Sr2Ca2NF5 (space group Immm)
functional: r2SCAN+U, scaled to measurement
r²SCAN+U emission energy Eem of Mn²⁺: 1.66 eV

smithsonite (zinc carbonate)
functional: r2SCAN+U, scaled to measurement
r²SCAN+U emission energy Eem of Mn²⁺: 1.90 eV